Compound	Symmetry	System	measured	Functional	Remark	Result
Pd2Ni12Ge7	P-6	neutral vacancy on the Pd sublattice (V_Pd) (site 1 of 2), 42-atom cell, from the pure elements	-	r²SCAN	-	energy of formation 1.06 eV
CsRbNiIrO6	R-3m	-	-	r²SCAN	-	ρ 6.56 g/cm^3; signed distance to the hull of all other phases (positive above) 99 meV/atom; E_coh 4.12 eV per atom; electronic density of states at the Fermi level N(E_F) 0.25 per eV per atom
Cd(0001) grown on In4Sn3O12(001)	-	-	-	r2SCAN+rVV10	this method failed a lab check: work of separation	W_sep 1.14 J/m^2
monoclinic Y4Al2O9	-	substitutional Mg on the Y site (Mg_Y), site 4e at 0.34 0.13 0.94	-	HSE	-	(2+/+) thermodynamic transition level above the valence band edge 0.83 eV; (2+/+) thermodynamic transition level below the conduction band edge 5.21 eV; (+/-) thermodynamic transition level above the valence band edge 1.30 eV; (+/-) thermodynamic transition level below the conduction band edge 4.74 eV
MgNiPt2	I4/mmm	-	-	r²SCAN	-	nickel 3d density of states at the Fermi energy per eV per nickel atom 1.20; platinum 5d density of states at the Fermi energy per eV per platinum atom 0.39
In3Ga5P2As6	P1	neutral Cu interstitial, 32-atom cell, from the pure elements	-	mBEEF	doubtful: it includes the strain energy of another functional's geometry	energy of formation 1.82 eV
κ-aluminium oxide	-	-	formation enthalpy -397 kcal/mol (κ, 298 K)	r²SCAN	-	formation energy -3.28 eV per atom
PtAu2Al6	Immm	-	-	r²SCAN	-	real dielectric function ε_1(633 nm) -11; optical dielectric constant (imaginary part, 633 nm) 2.8
Co2FeGa	P4/mmm	-	-	r²SCAN	-	mean net atomic charge of Co from Bader analysis -0.27 e; mean net atomic charge of Fe from Bader analysis 0.34 e; mean net atomic charge of Ga from Bader analysis 0.20 e
SrCaZrPbO6	R3	-1.6% uniaxial strain along [1-100]	-	evGW0@PBEsol	-	calculated energy gap 3.88 eV
MgCoP4O12	C2/c	at 300 K	-	r2SCAN+U	-	3rd-order/2nd-order force ratio in percent for thermal displacements with classical statistics 13
h-boron nitride	P6_3/mmc	substitutional C on the B site paired with substitutional C on the N site (C_B–C_N)	-	HSE	-	net spin moment at charge +1 1 μB; net spin moment at charge 0 0 μB; net spin moment at charge -1 1 μB